Calculated properties

* K2AuAgTe2 (#12): DFT-PBEsol unit cell volume 439.6 Å³, number of formula units Z 2, volume per atom 36.64 Å³
* Pr2PdSb4 (#115): DFT-PBEsol unit cell volume 188.2 Å³, number of formula units Z 1, volume per atom 26.88 Å³
* LaSc3InN5 (P4mm): DFT-r2SCAN unit cell volume (Z = 1) 146.8 Å³, volume per atom 14.68 Å³
* LaScGa2 (#123): optB88-vdW unit cell volume 90.90 Å³, number of formula units Z 1
* NaZnCrF6 (#163): r2SCAN+U unit cell volume (Z = 2) 226.4 Å³
* B4N3P (#6): DFT-HSE06 unit cell volume (8 atoms) 57.82 Å³
* Al4SnSiO10 (#38): DFT-PBEsol unit cell volume 324.8 Å³, number of formula units Z 2
* Ru7Cu (Fm-3m): PET-OMat-S (machine-learned potential) unit cell volume 437.1 Å³, number of formula units Z 4
* Fr2MgS2 (#72): MS-PBEl unit cell volume 735.5 Å³, number of formula units Z 4
* C6H16Al2Cl4N2 (#2): PET-OMAD-S+D3(BJ) (machine-learned potential) unit cell volume (Z = 1) 322.2 Å³
* Ca2CPNIBr (Pm): DFT-PBEsol unit cell volume 363.0 Å³, number of formula units Z 2, volume per atom 25.93 Å³
* SnGeSeTe (#99): DFT-PBEsol unit cell volume (4 atoms) 107.8 Å³
* LaPd2Ga (#194): DFT (LDA) unit cell volume (8 atoms) 155.1 Å³, volume per atom 19.39 Å³
* HfAu2In (#225): SCAN unit cell volume (Z = 4) 299.1 Å³, volume per atom 18.69 Å³
* Cu2TiO4 (#15): DFT-r2SCAN unit cell volume 300.2 Å³, number of atoms in the cell 28
* CdTc2O4 (#227): DFT-r2SCAN unit cell volume 701.7 Å³, number of atoms in the cell 56